| crystal | space group | system | functional | result |
|---|---|---|---|---|
| orthorhombic SrNbO3 | Pnma | 300 K | r2SCAN meta-GGA | median free path (heat carriers) 4.7 nm; median speed (heat carriers) 3.0 km/s; median lifetime (heat carriers) 1.8 ps |
| Y3Au7Sn3 | P63/m | - | r2SCAN meta-GGA | states at the Fermi level 0.38 per eV per atom |
| tetragonal Cu3TiS4 | I-42m | - | r2SCAN meta-GGA | formation energy -0.74 eV/atom |
| CdZnSeS | R3m | - | r2SCAN meta-GGA | distance to the next valence band 0.00 eV |